La8GeAs3Te4 [No. 166] / r2SCAN+rVV10 / computed electronic band gap: 0.0 eV
KHBr [No. 12] / HSE / computed electronic band gap: 6.2 eV